Calculated properties

r2SCAN shifted to the HSE06 gap gives Li2LaCeO2Se2 (P4mm, no. 99) a n_∞ of 2.09, a high-frequency dielectric constant of 4.36, a n at 589 nm of 2.14, a birefringence in the long-wavelength limit of 0.058, a birefringence value (Δn) at λ = 589 nm of 0.064 and a constringence of 29. r2SCAN shifted to the HSE06 gap predicts that Sc3GaO6 (R-3, no. 148) has a n_∞ of 1.96, a high-frequency dielectric constant of 3.82, a n at 589 nm of 1.99, a birefringence in the long-wavelength limit of 0.006, a birefringence value (Δn) at λ = 589 nm of 0.005 and a constringence of 44. r2SCAN+rVV10 shifted to the HSE06 gap predicts that SrInBr2Cl (P2_1/m, no. 11) has a n_∞ of 1.97, a high-frequency dielectric constant of 3.87, a n at 589 nm of 2.05, a birefringence in the long-wavelength limit of 0.032, a birefringence value (Δn) at λ = 589 nm of 0.044 and a constringence of 16. r2SCAN+rVV10 shifted to the HSE06 gap predicts that CsAlGeSe3 (Cmcm, no. 63) has a n_∞ of 2.78, a high-frequency dielectric constant of 7.76, a n at 589 nm of 2.87, a birefringence in the long-wavelength limit of 0.687, a birefringence value (Δn) at λ = 589 nm of 0.652 and a photon energy hν at the 1 per micron onset of direct absorption of 1.48 eV. r2SCAN shifted to the HSE06 gap+SOC gives RbHgIrF6 (P312, no. 149) a n_∞ of 1.76, a high-frequency dielectric constant of 3.08, a n at 589 nm of 2.20, a birefringence in the long-wavelength limit of 0.322, a birefringence value (Δn) at λ = 589 nm of 0.904 and a photon energy hν at the 1 per micron onset of direct absorption of 1.98 eV. r2SCAN shifted to the HSE06 gap+SOC gives ThPaSbN2 (I4mm, no. 107) a n_∞ of 4.37, a high-frequency dielectric constant of 19.1, a n at 589 nm of 3.94, a birefringence in the long-wavelength limit of 0.907, a birefringence value (Δn) at λ = 589 nm of 0.267 and a photon energy hν at the 1 per micron onset of direct absorption of 0.50 eV. r2SCAN shifted to the HSE06 gap predicts that Bi2O(SeO4)2 (P-1, no. 2) has a n_∞ of 1.98, a high-frequency dielectric constant of 3.91, a n at 589 nm of 2.02, a birefringence in the long-wavelength limit of 0.024, a birefringence value (Δn) at λ = 589 nm of 0.029 and a constringence of 29. r2SCAN+rVV10 shifted to the HSE06 gap gives Cs2SiTe4 (C2/m, no. 12) a n_∞ of 2.38, a high-frequency dielectric constant of 5.67, a n at 589 nm of 2.73, a birefringence in the long-wavelength limit of 0.412, a birefringence value (Δn) at λ = 589 nm of 0.741 and a photon energy hν at the 1 per micron onset of direct absorption of 2.43 eV. r2SCAN+rVV10 shifted to the HSE06 gap gives KMgScS3 (P2_1/m, no. 11) a n_∞ of 2.11, a high-frequency dielectric constant of 4.46, a n at 589 nm of 2.21, a birefringence in the long-wavelength limit of 0.122, a birefringence value (Δn) at λ = 589 nm of 0.154 and a constringence of 15. r2SCAN+U shifted to the HSE06 gap predicts that RbNa2MoF6 (Pnnm, no. 58) has a n_∞ of 1.47, a high-frequency dielectric constant of 2.16, a n at 589 nm of 1.48, a birefringence in the long-wavelength limit of 0.011, a birefringence value (Δn) at λ = 589 nm of 0.012 and a constringence of 64. r2SCAN+U+rVV10 shifted to the HSE06 gap gives FeBr2 (Ibam) a n_∞ of 1.90, a high-frequency dielectric constant of 3.60, a n at 589 nm of 1.95, a birefringence in the long-wavelength limit of 0.116, a birefringence value (Δn) at λ = 589 nm of 0.131 and a constringence of 23. r2SCAN+rVV10 shifted to the HSE06 gap gives CsAgHBr3 (C2/m) a n_∞ of 1.81, a high-frequency dielectric constant of 3.28, a n at 589 nm of 1.86, a birefringence in the long-wavelength limit of 0.065, a birefringence value (Δn) at λ = 589 nm of 0.060 and a constringence of 23. r2SCAN shifted to the HSE06 gap predicts that calcium ferrite-type CaAl2O4 has a n_∞ of 1.77, a high-frequency dielectric constant of 3.13, a n at 589 nm of 1.78, a birefringence in the long-wavelength limit of 0.009, a birefringence value (Δn) at λ = 589 nm of 0.009 and a constringence of 77. Experiment gives CaAl2O4 (P21/c) a refractive index of 1.643 (at 589 nm) and a size of the birefringence of 0.02 (single crystal, at 589 nm). r2SCAN shifted to the HSE06 gap predicts that Fr2OsBrClF4 (Fmm2, no. 42) has a n_∞ of 1.71, a high-frequency dielectric constant of 2.91, a n at 589 nm of 1.75, a birefringence in the long-wavelength limit of 0.174, a birefringence value (Δn) at λ = 589 nm of 0.182 and a photon energy hν at the 1 per micron onset of direct absorption of 3.28 eV. r2SCAN+rVV10 shifted to the HSE06 gap predicts that Cs6H4S (Cmcm, no. 63) has a n_∞ of 1.79, a high-frequency dielectric constant of 3.22, a n at 589 nm of 1.87, a birefringence in the long-wavelength limit of 0.006, a birefringence value (Δn) at λ = 589 nm of 0.011 and a constringence of 13. r2SCAN+rVV10 shifted to the HSE06 gap predicts that C10H6AgNO2 (C2/c) has a n_∞ of 1.91, a high-frequency dielectric constant of 3.65, a n at 589 nm of 1.98, a birefringence in the long-wavelength limit of 0.547, a birefringence value (Δn) at λ = 589 nm of 0.625 and a constringence of 17. r2SCAN+rVV10 shifted to the HSE06 gap gives C20H20Cl2N2O4 (P-1, no. 2) a n_∞ of 1.81, a high-frequency dielectric constant of 3.28, a n at 589 nm of 1.89, a birefringence in the long-wavelength limit of 0.350, a birefringence value (Δn) at λ = 589 nm of 0.453 and a photon energy hν at the 1 per micron onset of direct absorption of 3.25 eV. r2SCAN+rVV10 shifted to the HSE06 gap gives Sr2ScGaSe5 (Cmc21) a n_∞ of 2.52, a high-frequency dielectric constant of 6.35, a n at 589 nm of 2.75, a birefringence in the long-wavelength limit of 0.072, a birefringence value (Δn) at λ = 589 nm of 0.116 and a photon energy hν at the 1 per micron onset of direct absorption of 2.31 eV. r2SCAN+rVV10 shifted to the HSE06 gap gives indium sulphide (In2S3) (Imm2, no. 44) a n_∞ of 2.37, a high-frequency dielectric constant of 5.61, a n at 589 nm of 2.55, a birefringence in the long-wavelength limit of 0.071, a birefringence value (Δn) at λ = 589 nm of 0.058 and a photon energy hν at the 1 per micron onset of direct absorption of 2.12 eV. In experiments on In2S3 (β, I41/amd), the electronic permittivity is 6.5 (300 K, n-type). In experiments on In2S3 (γ, P-3m1), the refractive index is 3.06 (300 K, As-doped). r2SCAN shifted to the HSE06 gap predicts that Li4AlOsO6 (C2, no. 5) has a n_∞ of 2.02, a high-frequency dielectric constant of 4.09, a n at 589 nm of 2.10, a birefringence in the long-wavelength limit of 0.136, a birefringence value (Δn) at λ = 589 nm of 0.186 and a constringence of 12. r2SCAN+rVV10 shifted to the HSE06 gap gives Zn2IrBr8 (C2/m, no. 12) a n_∞ of 2.55, a high-frequency dielectric constant of 6.52, a n at 589 nm of 1.63, a birefringence in the long-wavelength limit of 0.480, a birefringence value (Δn) at λ = 589 nm of 1.128 and a photon energy hν at the 1 per micron onset of direct absorption of 1.10 eV. r2SCAN+U shifted to the HSE06 gap predicts that SrCa2VF8 (P2/m, no. 10) has a n_∞ of 1.50, a high-frequency dielectric constant of 2.24, a n at 589 nm of 1.51, a birefringence in the long-wavelength limit of 0.011, a birefringence value (Δn) at λ = 589 nm of 0.011 and a constringence of 83. r2SCAN shifted to the HSE06 gap predicts that Th2N2Po (I4/mmm) has a n_∞ of 3.01, a high-frequency dielectric constant of 9.07, a n at 589 nm of 3.51, a birefringence in the long-wavelength limit of 0.226, a birefringence value (Δn) at λ = 589 nm of 0.574 and a photon energy hν at the 1 per micron onset of direct absorption of 2.11 eV. r2SCAN+U shifted to the HSE06 gap gives CoZrSbO6 (P4_2nm, no. 102) a n_∞ of 2.16, a high-frequency dielectric constant of 4.67, a n at 589 nm of 2.27, a birefringence in the long-wavelength limit of 0.041, a birefringence value (Δn) at λ = 589 nm of 0.028 and a constringence of 12.